| formula | symmetry | theory | result |
|---|---|---|---|
| GaAlAs<sub>2</sub> | P3m1, No. 156 | r2SCAN | conventional cell volume 273.8 Å³; number of formula units Z 3 |
| SrZnBiSb | I4/mmm, No. 139 | PBEsol | unit cell volume (16 atoms) 442.2 Å³ |
| CuAuGeSe<sub>3</sub> | P-1, No. 2 | r2SCAN+rVV10 | volume of the conventional unit cell 277.9 Å³; number of atoms in the cell 12 |
| Ca<sub>3</sub>PBr<sub>3</sub> | Pm-3m, No. 221 | HSE06 | cell volume V 203.6 Å³; number of formula units Z 1; volume per atom 29.09 Å³ |
| Cu<sub>7</sub>Ag | Fm-3m, No. 225 | LDA+SOC | cell volume V (Z = 4) 371.3 Å³ |
| K<sub>4</sub>Tb<sub>3</sub>HoS<sub>8</sub> | R-3m, No. 166 | r2SCAN+rVV10 | cell volume V (hexagonal axes, 48 atoms) 1225 Å³ |
| CaAu<sub>4</sub>Bi<sub>2</sub> | R-3m, No. 166 | SOGGA | volume of the unit cell (hexagonal axes, 21 atoms) 486.4 Å³ |
| ordered MgS<sub>0.25</sub>Se<sub>0.5</sub>Te<sub>0.25</sub> | Ama2, No. 40 | PBEsol | unit-cell volume (32 atoms) 858.2 Å³; volume per atom 26.82 Å³ |
| Rh5Ge | C2/m | SevenNet-l3i5 (machine-learned potential) | volume of the unit cell 172.3 Å³; number of formula units Z 2 |
| Al<sub>6</sub>PAs<sub>4</sub>Sb | P3m1, No. 156 | PBEsol | unit cell volume (12 atoms) 280.7 Å³ |
| MnFe2Co | R-3m | r2SCAN | volume of the unit cell (hexagonal axes, 12 atoms) 148.1 Å³ |
| germanium(IV) selenide (GeSe<sub>2</sub>) | I4<sub>1</sub>/amd, No. 141 | PBEsol | conventional cell volume 251.2 Å³; number of atoms in the cell 12 |
| Rh2Al3 | I4/mmm | PBEsol | unit cell volume (10 atoms) 136.6 Å³ |
| WRh | Amm2, No. 38 | MACE-MPA-0 (machine-learned potential) | cell volume (Z = 6) 180.9 Å³; volume per atom 15.08 Å³ |
| LuYMn<sub>4</sub> | I-4m2, No. 119 | PBEsol | unit cell volume (12 atoms) 184.7 Å³ |
| Lu<sub>3</sub>Sc<sub>3</sub>V<sub>6</sub>Ge<sub>5</sub>Si | Imm2, No. 44 | r2SCAN | volume of the conventional unit cell (Z = 2) 662.8 Å³ |
| aluminium nitride (AlN) | F-43m, No. 216 | r2SCAN+rVV10 | cell volume (8 atoms) 83.16 Å³ |
| Na<sub>2</sub>MnGe<sub>2</sub>Se<sub>6</sub> | I4/mcm, No. 140 | PBE+U | unit cell volume (Z = 4) 1238 Å³ |
| ruthenium monoboride (RuB) | Immm, No. 71 | r2SCAN+SOC | volume of the unit cell 82.04 Å³; number of atoms in the cell 8 |
| HfZn5 | Cmmm | r2SCAN-L | cell volume (Z = 2) 186.8 Å³ |
| lambda-praseodymium orthoborate | - | r2SCAN | volume of the unit cell 240.6 Å³; number of formula units Z 4 |
| AsS<sub>3</sub> | I2<sub>1</sub>3, No. 199 | r2SCAN+rVV10 | unit cell volume (Z = 8) 1277 Å³ |
| NdInOSe<sub>2</sub> | P4/nmm, No. 129 | MACE-MPA-0 (machine-learned potential) | conventional cell volume (10 atoms) 229.0 Å³ |
| MoW3Se7Te | P3m1 | rev-vdW-DF2 | volume of the unit cell (12 atoms) 259.2 Å³; volume per atom 21.60 Å³ |
| Na2HgSiS4 | I-42m | optPBE-vdW | unit cell volume 400.6 Å³; number of formula units Z 2; volume per atom 25.04 Å³ |
| Mg<sub>7</sub>ZnGa<sub>16</sub>Te<sub>16</sub>Se<sub>16</sub> | C2, No. 5 | HSEsol | cell volume V 3129 Å³; number of formula units Z 2 |
| ScGaAl2N4 | R3m | PBEsol | unit-cell volume (hexagonal axes) 223.5 Å³; number of formula units Z 3 |
| elemental bismuth (Bi) | I4/mcm, No. 140 | r2SCAN+rVV10 | cell volume 1019 Å³; number of atoms in the cell 32 |
| Pd | Fm-3m | PBEsol | unit cell volume (4 atoms) 58.43 Å³ |
| CsCl-type CdLa | Pm-3m, No. 221 | PET-OMat-S (machine-learned potential) | conventional cell volume (2 atoms) 61.05 Å³ |
| Li<sub>3</sub>Ho<sub>5</sub>S<sub>8</sub> | R-3m, No. 166 | r2SCAN | cell volume (hexagonal axes, Z = 3) 961.9 Å³ |
| HfNb<sub>2</sub>Mo<sub>3</sub> | Cmmm, No. 65 | HSE06 | unit cell volume 203.9 Å³; number of formula units Z 2; volume per atom 16.99 Å³ |